Computed values

Compound & Symmetry & Case & Functional & Lowest optical phonon frequency at Γ (imaginary shown as negative) [cm-1] \\
\hline
ordered Cu$_2$Sn$_{0.5}$Ge$_{0.5}$S$_3$ & Cm & +2% biaxial strain in the (100) plane & r²SCAN & 60.73 \\